Calculated properties

Q: What does rVV10 give for perovskite KNiF3 in Pm-3m?
A: The site-resolved spin magnetic moment of Ni is 1.56 μB.
As measured, it has an ordered moment of 2.2 μB (perovskite, for Ni).